First-principles data

Formula	Space group	System	Method	Lowest zone-centre optic mode frequency (negative when imaginary) [cm⁻¹]
ordered Sn₀.₅Si₀.₅PbO₄	Cmmm	-	PET-OMAD-S (machine-learned potential)	60.36
Rb₂PdF₅ (rubidium palladium fluoride)	P4/mmm	-	PET-MAD-S 1.6 (machine-learned potential)	59.59
CuAl₂AsSe₂	I4̄m2	-	PET-OMat-S (machine-learned potential)	65.54
In₂Al₅As₄Bi₃	R3m	+1.6% strain along [11̄00], no Poisson relaxation	MACE-MPA-0 (machine-learned potential)	18.92
KTaAs2	I-42d	-	r²SCAN	23.76
Ca2Al2Se5	P-3m1	+1.5% biaxial strain in the (0001) plane	rVV10	38.53
Fe₃CuNi₂Ge₂ (iron copper nickel germanide)	Fmmm	-	PET-OMat-S (machine-learned potential)	75.83
Li4CuNF2	Immm	-	PET-MAD-S 1.6 (machine-learned potential)	-153.0